Calculated properties

[r2SCAN+rVV10] Pr(HSeO3)(SeO3) (Pca21) (remark: 4f levels left out): hull distance = 0.0 meV/atom, calculated density = 4.77 g cm⁻³
[r2SCAN+rVV10] MnRbTe3Y (Cmcm): hull distance = 0.0 meV/atom, cohesive energy per atom = 4.00 eV atom⁻¹, calculated density = 4.94 g cm⁻³, formation energy E_f calculated with spin–orbit coupling (SOC) = -1.303 eV atom⁻¹
[DFT-r2SCAN] NaSeH (R3m): hull distance = 0.0 meV/atom, cohesive energy per atom = 2.69 eV atom⁻¹, calculated density = 2.95 g cm⁻³
[r2SCAN+rVV10] CrSe4U (P2/m): hull distance = 50 meV/atom, cohesive energy per atom = 4.51 eV atom⁻¹, calculated density = 6.57 g cm⁻³, formation energy E_f calculated with spin–orbit coupling (SOC) = -1.103 eV atom⁻¹
[DFT-r2SCAN] ILiMnO6 (P312): hull distance = 18 meV/atom, cohesive energy per atom = 3.78 eV atom⁻¹, calculated density = 4.72 g cm⁻³, formation energy E_f calculated with spin–orbit coupling (SOC) = -1.201 eV atom⁻¹
[r2SCAN+rVV10] LiClO4·3H2O (P6_3mc): hull distance = 9 meV/atom, cohesive energy per atom = 3.40 eV atom⁻¹, calculated density = 2.05 g cm⁻³ [measured: density 1.89 g/cm³]
[DFT-r2SCAN] BiO4Sc (P2/c): hull distance = 23 meV/atom, cohesive energy per atom = 5.08 eV atom⁻¹, calculated density = 6.97 g cm⁻³, formation energy E_f calculated with spin–orbit coupling (SOC) = -2.059 eV atom⁻¹
[r2SCAN+rVV10] Ac2Na3Se6U (C2/m): hull distance = 10 meV/atom, cohesive energy per atom = 4.62 eV atom⁻¹, calculated density = 5.90 g cm⁻³, formation energy E_f calculated with spin–orbit coupling (SOC) = -1.832 eV atom⁻¹
[DFT-r2SCAN] Na2Nb2O5Cl2 (I4/mmm): hull distance = 44 meV/atom, cohesive energy per atom = 5.45 eV atom⁻¹, calculated density = 3.63 g cm⁻³
[DFT-r2SCAN] CaIn2O4 (Cmcm): hull distance = 14 meV/atom, cohesive energy per atom = 4.86 eV atom⁻¹, calculated density = 6.26 g cm⁻³
[DFT-r2SCAN] H2SeTeY2 (P-3m1): hull distance = 39 meV/atom, cohesive energy per atom = 4.41 eV atom⁻¹, calculated density = 5.88 g cm⁻³, formation energy E_f calculated with spin–orbit coupling (SOC) = -1.458 eV atom⁻¹
[r2SCAN+U] Cu2F8GdNa (I422): hull distance = 0.0 meV/atom, calculated density = 5.08 g cm⁻³
[r2SCAN+rVV10] BaTe2 (I4/mcm): hull distance = 0.0 meV/atom, cohesive energy per atom = 3.84 eV atom⁻¹, calculated density = 5.63 g cm⁻³, formation energy E_f calculated with spin–orbit coupling (SOC) = -1.427 eV atom⁻¹
[r2SCAN+U] F8Na2NiSn (Cmmm): hull distance = 75 meV/atom, calculated density = 3.86 g cm⁻³, formation energy E_f calculated with spin–orbit coupling (SOC) = -2.715 eV atom⁻¹
[r2SCAN+rVV10] BaPb2Te3 (Immm): hull distance = 30 meV/atom, cohesive energy per atom = 3.66 eV atom⁻¹, calculated density = 6.95 g cm⁻³, formation energy E_f calculated with spin–orbit coupling (SOC) = -0.933 eV atom⁻¹
[r2SCAN+rVV10] C21H16Cl2O (P-1): hull distance = 191 meV/atom, cohesive energy per atom = 5.18 eV atom⁻¹, calculated density = 1.40 g cm⁻³